Task: estimate the r²SCAN result for Ti3ZnO (Cmcm).
Answer: absorption of a small sphere in water (400 to 700 nm) 15 μm²/μm³ and absorption of a small sphere in water (700 to 1350 nm) 4.9 μm²/μm³

Task: estimate the r²SCAN result for LaInGa (P3m1).
Answer: absorption of a small sphere in water (400 to 700 nm) 14 μm²/μm³ and absorption of a small sphere in water (700 to 1350 nm) 6.0 μm²/μm³

Task: estimate the r²SCAN result for Ni5Cu2Ga2 (C2/m).
Answer: absorption of a small sphere in water (400 to 700 nm) 20 μm²/μm³ and absorption of a small sphere in water (700 to 1350 nm) 4.3 μm²/μm³

Q: What does r²SCAN give for monoclinic Ag3GaAl2 (P2_1/m)?
A: The absorption of a small sphere in water (400 to 700 nm) is 8.6 μm²/μm³ and the absorption of a small sphere in water (700 to 1350 nm) is 3.0 μm²/μm³.